Calculated properties

Calculations on Zn3Al2Se6 (R3) with r²SCAN yield a powder d of 7.98 pm/V, a largest d with pump and harmonic polarised alike of 14.4 pm/V and a Miller ratio of 0.073 pm/V.

Calculations on LiCuCO3 (Ibca) with r²SCAN yield a mean Bader charge (Li) of 0.91 e, a mean Bader charge (Cu) of 0.63 e, a mean Bader charge (C) of 2.36 e and a mean Bader charge (O) of -1.30 e.

With r²SCAN, we obtain for RaLa2Cr2TiO9 (Cmmm) a Neel temperature of 173 K, a mean field temperature of 327 K, a Curie Weiss temperature of -377 K, a magnon bandwidth of 59 meV, a fastest magnon speed of 26 km/s and a slowest magnon speed of 12 km/s.

Calculations on interstitial scandium in orthorhombic perovskite yttrium orthoscandate with DD-RSH-CAM yield a transition level above valence band (+3/+2) of 5.20 eV, a transition level below conduction band (+3/+2) of 2.53 eV, a transition level above valence band (+2/+1) of 5.86 eV, a transition level below conduction band (+2/+1) of 1.87 eV, a transition level above valence band (+1/0) of 6.20 eV and a transition level below conduction band (+1/0) of 1.53 eV.

Calculations on TlBa2SbO6 (Fm-3m) with r²SCAN + spin-orbit coupling (remark: The undoped crystal's own electrons and holes change the coefficient by 10 μV/K or more up to 10¹⁹ per cm³ at 300 K, up to 10²⁰ at 600 K and up to 10²¹ at 900 K, and the second set's often at heavier doping and lower temperature too. Those values, of which some even have their sign reversed, hang on the gap, and on giving electrons and holes the same relaxation time. r2SCAN usually makes a gap too narrow. HSE06 gives these bands a gap of 1.10 eV) yield a undoped conductivity over relaxation time (300 K) of 0.059 ×10¹⁸ per Ω m s, a undoped conductivity over relaxation time (600 K) of 1.2 ×10¹⁸ per Ω m s and a undoped conductivity over relaxation time (900 K) of 3.5 ×10¹⁸ per Ω m s.

Calculations on Tl3Nd2HoS6 (C2/m) with r²SCAN+rVV10 yield a hole mass (normal to the ab plane) of 0.22 m_e, a hole mass (along a) of 0.53 m_e and a hole mass (along b) of 0.53 m_e.

With HSE06, we obtain for a silicon vacancy in hafnon (hafnium orthosilicate) (remark: v_Si(+2) can rearrange into a lower defect; the host may rearrange around v_Si(+2); v_Si can rearrange into a lower defect) a metastable transition level above valence band (+2/+1) of 0.54 eV and a metastable transition level below conduction band (+2/+1) of 6.70 eV.

With r²SCAN, we obtain for Y5Si2Te2 (Cmce) a magnon bandwidth of 100 meV.

Calculations on Ti2Mo (I4/mmm) with r²SCAN+rVV10 yield a density of states within about 0.2 eV of the Fermi level of 1.547 states/eV per atom and a mean Fermi velocity of 2.751 10⁵ m/s.

Calculations on Pb4MgS3Se2 (I4mm) with PET-OMat-S (machine-learned potential) (remark: without LO-TO splitting) yield a highest zone-center phonon of 261 cm⁻¹.

With PBEsol, we obtain for Hf5WZn2 (I4/mmm) (remark: doubtful: it relaxed to a cell whose proportions differ from the given one's by over 8%; without LO-TO splitting) a highest zone-center phonon of 169 cm⁻¹.

Calculations on AgAu(OH)2 (Pca21) with r²SCAN+rVV10 yield a calculated least direct gap of 0.75 eV.